| Compound | Space group | System | Functional | Result |
|---|---|---|---|---|
| Cl₂O₂Sr₂Zn | I4/mmm, tetragonal | - | r2SCAN + spin-orbit coupling | SOC-induced valence-band spin splitting 0.00 meV; valence-band linear Rashba/Dresselhaus spin-splitting coefficient 0.00 eV Å; spin-orbit-induced spin splitting in the conduction band 0.00 meV; spin-splitting strength α in the conduction band 0.00 eV Å |
| La₅NO₂S₄(1 0 1) | C2/m, monoclinic | - | DFT (r2SCAN) | surface energy σ 0.72 J m-2 |
| InNbO4 | P2/c | +1.5% uniaxial strain along [010], other dimensions held | GW (G₀W₀@HSE06) | calculated energy gap 5.16 eV |
| CuSc₆Se₅ | C2/m, monoclinic | - | DFT (r2SCAN) | mean Bader effective charge QB of Cu -2.17 e; mean Bader effective charge QB of Sc 1.59 e; mean Bader effective charge QB of Se -1.48 e |
| FO₄PV | C2/c, monoclinic | - | hybrid DFT (HSE06) | calculated energy gap 2.84 eV |
| HfMg₂N₆Zr₃ | P6₃/mmc, hexagonal | - | DFT (r2SCAN) | elastic shear modulus 149 GPa; E-modulus 362 GPa |
| CdAlAsSe | R3m | F on Se's site | hybrid DFT (HSE06) | charge-state transition level (+/−) referenced to the VBM 1.37 eV; charge-state transition level (+/−) under the CBM 0.64 eV |
| hexagonal Ce₂Ni₇ | - | - | DFT (r2SCAN) | mean Bader effective charge QB of Ce 1.28 e; mean Bader effective charge QB of Ni -0.36 e |